* Al2GaIn2P5 [R3m, #160]: PET-MAD-S 1.6 (machine-learned potential) unit cell volume (hexagonal axes) 674.6 Å³, number of atoms in the cell 30
* MgPbAsO4Cl [C2/c, #15]: SevenNet-l3i5 (machine-learned potential) unit cell volume (Z = 4) 526.2 Å³
* PuGe3 [Pm-3m, #221]: r2SCAN unit cell volume 77.16 Å³, number of atoms in the cell 4, volume per atom 19.29 Å³
* ZrScSrN3 [Pmmn, #59]: r2SCAN unit cell volume 322.6 Å³, number of formula units Z 4, volume per atom 13.44 Å³